DFT results

SnIn2Pd3Sc3 [#38] by r²SCAN → interband ε2 (0.5 eV) 16, interband ε2 (0.75 eV) 12, interband ε2 (1 eV) 28, interband ε2 (1.25 eV) 29, interband ε2 (1.5 eV) 33, interband ε2 (2 eV) 23
PdZr3N [#63] by r²SCAN → interband ε2 (0.5 eV) 52, interband ε2 (0.75 eV) 37, interband ε2 (1 eV) 31, interband ε2 (1.25 eV) 31, interband ε2 (1.5 eV) 27, interband ε2 (2 eV) 20
W3Nb4Ta [#53] by r²SCAN → interband ε2 (0.5 eV) 44, interband ε2 (0.75 eV) 22, interband ε2 (1 eV) 17, interband ε2 (1.25 eV) 17, interband ε2 (1.5 eV) 20, interband ε2 (2 eV) 21
Mg8NiAu2 [C2/m] by r²SCAN → interband ε2 (0.5 eV) 92, interband ε2 (0.75 eV) 44, interband ε2 (1 eV) 32, interband ε2 (1.25 eV) 20, interband ε2 (1.5 eV) 23, interband ε2 (2 eV) 21
IrSr2Si2 [#12] by r²SCAN → interband ε2 (0.5 eV) 20, interband ε2 (0.75 eV) 15, interband ε2 (1 eV) 15, interband ε2 (1.25 eV) 16, interband ε2 (1.5 eV) 16, interband ε2 (2 eV) 12
Pd2Ta4N [#227] by r²SCAN → interband ε2 (3 eV) 15, interband ε2 (5 eV) 11
HgCd4Po5 [R3m] by r²SCAN+rVV10 → interband ε2 (0.5 eV) 4.6, interband ε2 (0.75 eV) 3.6, interband ε2 (1 eV) 3.3, interband ε2 (1.25 eV) 4.4, interband ε2 (1.5 eV) 4.8, interband ε2 (2 eV) 11
Au6Nb2Hf [#166] by r²SCAN → interband ε2 (0.5 eV) 18, interband ε2 (0.75 eV) 29, interband ε2 (1 eV) 32, interband ε2 (1.25 eV) 46, interband ε2 (1.5 eV) 56, interband ε2 (2 eV) 32
Nb4SiSb2 [#140] by r²SCAN → interband ε2 (0.5 eV) 37, interband ε2 (0.75 eV) 30, interband ε2 (1 eV) 25, interband ε2 (1.25 eV) 23, interband ε2 (1.5 eV) 27, interband ε2 (2 eV) 23
AuSc3C [#140] by r²SCAN → interband ε2 (3 eV) 13, interband ε2 (5 eV) 11
HfGeTe [#129] by r²SCAN+rVV10 → interband ε2 (3 eV) 14, interband ε2 (5 eV) 16
AgCu2Pd [#123] by r²SCAN → interband ε2 (0.5 eV) 9.2, interband ε2 (0.75 eV) 8.3, interband ε2 (1 eV) 19, interband ε2 (1.25 eV) 26, interband ε2 (1.5 eV) 18, interband ε2 (2 eV) 14
ZrCoPdAl [F-43m] by r²SCAN → interband ε2 (0.5 eV) 14, interband ε2 (0.75 eV) 33, interband ε2 (1 eV) 27, interband ε2 (1.25 eV) 19, interband ε2 (1.5 eV) 19, interband ε2 (2 eV) 17
Bi4Ag3MgBa2 [#115] by r²SCAN+rVV10 → interband ε2 (3 eV) 15, interband ε2 (5 eV) 6.6
MgHf3Rh4 [R-3m] by r²SCAN → interband ε2 (0.5 eV) 41, interband ε2 (0.75 eV) 25, interband ε2 (1 eV) 14, interband ε2 (1.25 eV) 12, interband ε2 (1.5 eV) 12, interband ε2 (2 eV) 9.6
Rh7Ge [#225] by r²SCAN → interband ε2 (0.5 eV) 174, interband ε2 (0.75 eV) 91, interband ε2 (1 eV) 67, interband ε2 (1.25 eV) 50, interband ε2 (1.5 eV) 43, interband ε2 (2 eV) 28
TlCdLa [#194] by r²SCAN → interband ε2 (3 eV) 12, interband ε2 (5 eV) 6.1
Bi2AlBa [#129] by r²SCAN+rVV10 → interband ε2 (0.5 eV) 28, interband ε2 (0.75 eV) 14, interband ε2 (1 eV) 9.6, interband ε2 (1.25 eV) 6.9, interband ε2 (1.5 eV) 6.5, interband ε2 (2 eV) 8.6
Y2CaSi6 [#191] by r²SCAN → interband ε2 (3 eV) 7.5, interband ε2 (5 eV) 10
CuNi3 [#44] by r²SCAN → interband ε2 (3 eV) 10, interband ε2 (5 eV) 4.8
CaY2Au4Al [R-3m] by r²SCAN → interband ε2 (0.5 eV) 71, interband ε2 (0.75 eV) 60, interband ε2 (1 eV) 49, interband ε2 (1.25 eV) 37, interband ε2 (1.5 eV) 23, interband ε2 (2 eV) 16
Zn5RhLa6 [#71] by r²SCAN → interband ε2 (0.5 eV) 89, interband ε2 (0.75 eV) 44, interband ε2 (1 eV) 35, interband ε2 (1.25 eV) 28, interband ε2 (1.5 eV) 24, interband ε2 (2 eV) 21
BiSnIr [#216] by r²SCAN → interband ε2 (3 eV) 9.3, interband ε2 (5 eV) 14
SnAu6Mg5 [#65] by r²SCAN → interband ε2 (0.5 eV) 119, interband ε2 (0.75 eV) 87, interband ε2 (1 eV) 69, interband ε2 (1.25 eV) 40, interband ε2 (1.5 eV) 29, interband ε2 (2 eV) 17